{"compound": "hexagonal LaCu2", "space_group": "P6/mmm", "method": "PBEsol", "basal-plane ρλ [10⁻¹⁶ Ω m²]": 9.510, "ρ × λ parallel to the c axis [10⁻¹⁶ Ω m²]": 15.88}
{"compound": "monoclinic InAlTe3", "space_group": "Cc", "method": "r²SCAN", "enthalpy of formation [eV atom⁻¹]": -0.51}
{"compound": "LiAlF4", "space_group": "C2/c", "method": "r²SCAN", "enthalpy of formation [eV atom⁻¹]": -3.57}
{"compound": "ScNiZn", "space_group": "Cmcm", "method": "r²SCAN", "cell volume per atom [A^3/atom]": 15.3}
{"compound": "trigonal NaPd3H2", "space_group": "P-3m1", "method": "r²SCAN+rVV10", "calculated density [g/cm3]": 7.96, "decomposition energy ΔEd (compound minus competing phases) [meV/atom]": 95, "cohesive energy [eV atom⁻¹]": 3.29, "density of states at the Fermi level [per eV per atom]": 0.37}
{"compound": "Cs2BeSiO4", "space_group": "F-43m", "method": "r²SCAN", "calculated density [g/cm3]": 5.26, "decomposition energy ΔEd (compound minus competing phases) [meV/atom]": 54, "cohesive energy [eV atom⁻¹]": 5.19}
{"compound": "hcp Y", "space_group": "P6_3/mmc", "system": "+0.5% biaxial strain parallel to (0001)", "method": "PBEsol", "lattice strain Δd/d0 of the (0001) planes [%]": -0.293}
{"compound": "cubic NiSe2", "space_group": "Pa-3", "system": "lattice parameters set to NiP2 values", "method": "HSE06", "calculated VBM–CBM gap [eV]": 0.00}